First-principles data

[DFT-r2SCAN] defect chalcopyrite HgAl2S4: electron Fröhlich parameter αe = 1.13, electron-polaron binding energy Eb = 33 meV, e⁻ polaron eff. mass = 0.34 m_0, hole Fröhlich parameter αh = 2.88, hole-polaron binding energy Eb = 86 meV, polaronic hole mass = 3.3 m_0
[DFT-r2SCAN] LuCuO2 (R-3m): electron Fröhlich parameter αe = 1.56, electron-polaron binding energy Eb = 83 meV, e⁻ polaron eff. mass = 0.93 m_0, hole Fröhlich parameter αh = 3.90, hole-polaron binding energy Eb = 219 meV
[DFT-r2SCAN] LaCuSeS (P21/c, monoclinic): electron Fröhlich parameter αe = 0.956, electron-polaron binding energy Eb = 25 meV, e⁻ polaron eff. mass = 0.51 m_0, hole Fröhlich parameter αh = 1.02, hole-polaron binding energy Eb = 27 meV, polaronic hole mass = 0.56 m_0
[DFT-r2SCAN] reidite (ZrSiO4): electron Fröhlich parameter αe = 6.91, hole Fröhlich parameter αh = 3.65, hole-polaron binding energy Eb = 320 meV, average LO phonon energy = 84 meV
[DFT-r2SCAN] ZnBe3Se4 (P-43m, cubic): electron Fröhlich parameter αe = 0.538, electron-polaron binding energy Eb = 29 meV, e⁻ polaron eff. mass = 0.47 m_0, hole Fröhlich parameter αh = 0.689, hole-polaron binding energy Eb = 38 meV, polaronic hole mass = 0.81 m_0
[DFT-r2SCAN] TiRuTe (F-43m, cubic): electron Fröhlich parameter αe = 0.372, electron-polaron binding energy Eb = 14 meV, e⁻ polaron eff. mass = 0.70 m_0, hole Fröhlich parameter αh = 0.447, hole-polaron binding energy Eb = 17 meV, polaronic hole mass = 0.93 m_0
[DFT-r2SCAN] Mg3NF3 (Pm-3m, cubic): electron Fröhlich parameter αe = 2.28, electron-polaron binding energy Eb = 171 meV, e⁻ polaron eff. mass = 0.64 m_0, hole Fröhlich parameter αh = 4.67, hole-polaron binding energy Eb = 364 meV, polaronic hole mass = 7.2 m_0
[r2SCAN+rVV10 and r2SCAN] SrCaSe2 (R-3m, rhombohedral): electron Fröhlich parameter αe = 1.53, electron-polaron binding energy Eb = 46 meV, e⁻ polaron eff. mass = 0.54 m_0, hole Fröhlich parameter αh = 1.86, hole-polaron binding energy Eb = 56 meV, polaronic hole mass = 0.97 m_0
[DFT-r2SCAN] ordoñezite (ZnSb2O6): electron Fröhlich parameter αe = 1.08, electron-polaron binding energy Eb = 77 meV, e⁻ polaron eff. mass = 0.30 m_0, average LO phonon energy = 70 meV
[DFT-r2SCAN] Cd3BeS4 (P-43m, cubic): electron Fröhlich parameter αe = 0.630, electron-polaron binding energy Eb = 25 meV, e⁻ polaron eff. mass = 0.23 m_0, average LO phonon energy = 40 meV
[DFT-r2SCAN] ε-Ag2V4O11: electron Fröhlich parameter αe = 3.10, electron-polaron binding energy Eb = 185 meV, hole Fröhlich parameter αh = 3.14, hole-polaron binding energy Eb = 198 meV
[DFT-r2SCAN] Mg2GaSbN4 (Pmn21, orthorhombic): electron Fröhlich parameter αe = 0.482, electron-polaron binding energy Eb = 41 meV, e⁻ polaron eff. mass = 0.22 m_0, hole Fröhlich parameter αh = 1.62, hole-polaron binding energy Eb = 141 meV, polaronic hole mass = 2.8 m_0
[r2SCAN+rVV10 and r2SCAN] vacancy-ordered double perovskite Cs2SnBr6 (Fm-3m): electron Fröhlich parameter αe = 2.25, electron-polaron binding energy Eb = 35 meV, e⁻ polaron eff. mass = 0.56 m_0, hole Fröhlich parameter αh = 4.80, hole-polaron binding energy Eb = 77 meV, polaronic hole mass = 6.4 m_0
[r2SCAN+rVV10 and r2SCAN] LiSO3F (C2/m, monoclinic): electron Fröhlich parameter αe = 2.54, electron-polaron binding energy Eb = 189 meV, e⁻ polaron eff. mass = 1.1 m_0, hole Fröhlich parameter αh = 8.77, average LO phonon energy = 72 meV
[DFT-r2SCAN] Ba2SrHf2O7 (I4/mmm, tetragonal): electron Fröhlich parameter αe = 3.71, electron-polaron binding energy Eb = 208 meV, e⁻ polaron eff. mass = 2.2 m_0, average LO phonon energy = 53 meV
[DFT-r2SCAN] cubic perovskite KMgF3: electron Fröhlich parameter αe = 3.98, electron-polaron binding energy Eb = 215 meV, e⁻ polaron eff. mass = 1.3 m_0, hole Fröhlich parameter αh = 10.7, average LO phonon energy = 51 meV
[r2SCAN+rVV10 and r2SCAN] K4HgP2 (R-3m, rhombohedral): electron Fröhlich parameter αe = 1.32, electron-polaron binding energy Eb = 30 meV, e⁻ polaron eff. mass = 0.39 m_0, hole Fröhlich parameter αh = 4.25, hole-polaron binding energy Eb = 101 meV, average LO phonon energy = 22 meV
[r2SCAN+rVV10 and r2SCAN] galena (PbS) (Fm-3m, cubic): electron Fröhlich parameter αe = 0.586, electron-polaron binding energy Eb = 16 meV, e⁻ polaron eff. mass = 0.19 m_0, hole Fröhlich parameter αh = 0.539, hole-polaron binding energy Eb = 15 meV, polaronic hole mass = 0.16 m_0
[DFT-r2SCAN] Tb3CuSiS7 (P63): electron Fröhlich parameter αe = 1.44, electron-polaron binding energy Eb = 46 meV, e⁻ polaron eff. mass = 0.94 m_0, hole Fröhlich parameter αh = 1.92, hole-polaron binding energy Eb = 61 meV, polaronic hole mass = 1.7 m_0
[r2SCAN+rVV10 and r2SCAN] Sr3SbAs (P21/c, monoclinic): electron Fröhlich parameter αe = 0.744, electron-polaron binding energy Eb = 15 meV, e⁻ polaron eff. mass = 0.25 m_0, hole Fröhlich parameter αh = 2.24, hole-polaron binding energy Eb = 45 meV, average LO phonon energy = 19 meV
[DFT-r2SCAN] Zn2GeO4 (P4122, tetragonal): electron Fröhlich parameter αe = 1.17, electron-polaron binding energy Eb = 87 meV, e⁻ polaron eff. mass = 0.33 m_0, hole Fröhlich parameter αh = 3.71, hole-polaron binding energy Eb = 285 meV, polaronic hole mass = 8.1 m_0
[DFT-r2SCAN] RbAuF4 (I4/mcm): electron Fröhlich parameter αe = 11.8, average LO phonon energy = 21 meV
[DFT-r2SCAN] PtP2O7 (P-1, triclinic): electron Fröhlich parameter αe = 1.33, electron-polaron binding energy Eb = 132 meV, hole Fröhlich parameter αh = 1.94, hole-polaron binding energy Eb = 194 meV
[DFT-r2SCAN] Na4MgSi2Se6 (C2, monoclinic): electron Fröhlich parameter αe = 2.40, electron-polaron binding energy Eb = 70 meV, e⁻ polaron eff. mass = 1.5 m_0, hole Fröhlich parameter αh = 3.38, hole-polaron binding energy Eb = 99 meV